First-principles data

Task: estimate the DFT (r2SCAN) result for tetragonal F7 Rb3 Ti1 (space group P4/mbm, #127).
Answer: Ti–F nearest-neighbor distance 1.87 Å and Rb–F nearest-neighbor distance 2.77 Å

Task: estimate the r2SCAN+rVV10 result for triclinic C11H11NO5 (space group P-1, #2).
Answer: H–O nearest-neighbor distance 0.97 Å, C–H nearest-neighbor distance 1.08 Å, C–O nearest-neighbor distance 1.22 Å, O–N nearest-neighbor distance 1.23 Å and C–C nearest-neighbor distance 1.33 Å

Q: What does DFT (r2SCAN) give for Sr4MgGa2 (space group R-3m)?
A: The Sr–Ga nearest-neighbor distance is 3.32 Å and the Sr–Mg nearest-neighbor distance is 3.46 Å.

Q: What does r2SCAN+rVV10 give for monoclinic silver(II) chloride (AgCl2) (space group C2/m, #12)?
A: The Ag–Cl nearest-neighbor distance is 2.46 Å.

Task: estimate the DFT (r2SCAN) result for orthorhombic Mg1 Pt2 Zn1 (space group Cmmm, #65).
Answer: Mg–Pt nearest-neighbor distance 2.69 Å and Pt–Zn nearest-neighbor distance 2.69 Å

Task: estimate the r2SCAN+rVV10 result for monoclinic technetium(IV) iodide (TcI4) (space group P2/c, #13).
Answer: Tc–I nearest-neighbor distance 2.63 Å

Q: What does DFT (r2SCAN) give for tetragonal Co1 Sn4 (space group P4/mmm, #123)?
A: The Co–Sn nearest-neighbor distance is 2.68 Å.

Q: What does DFT (r2SCAN) give for monoclinic Be1 O4 Ra1 Si1 (space group Cm, #8)?
A: The Be–O nearest-neighbor distance is 1.62 Å, the Si–O nearest-neighbor distance is 1.62 Å and the Ra–O nearest-neighbor distance is 2.81 Å.

Task: estimate the DFT (r2SCAN) result for tetragonal Ag1 Mg6 Zn1 (space group I4/mmm, #139).
Answer: Mg–Ag nearest-neighbor distance 2.84 Å, Mg–Zn nearest-neighbor distance 2.84 Å and Mg–Mg nearest-neighbor distance 3.12 Å

Task: estimate the DFT (r2SCAN) result for orthorhombic Cu1 S1 Sc1 Sr1 Te2 (space group Cmcm, #63).
Answer: Cu–S nearest-neighbor distance 2.36 Å, Cu–Te nearest-neighbor distance 2.61 Å, Sc–S nearest-neighbor distance 2.71 Å and Sr–S nearest-neighbor distance 3.07 Å

Q: What does DFT (r2SCAN) give for tetragonal Ba1 Cl2 Hg2 O2 (space group P4/mbm, #127)?
A: The Hg–O nearest-neighbor distance is 2.06 Å, the Ba–O nearest-neighbor distance is 2.77 Å, the Hg–Cl nearest-neighbor distance is 3.07 Å and the Ba–Cl nearest-neighbor distance is 3.16 Å.

Q: What does DFT (r2SCAN) give for orthorhombic Al3 Mo12 Si1 (space group Pmmm, #47)?
A: The Mo–Mo nearest-neighbor distance is 2.44 Å, the Mo–Si nearest-neighbor distance is 2.73 Å and the Mo–Al nearest-neighbor distance is 2.76 Å.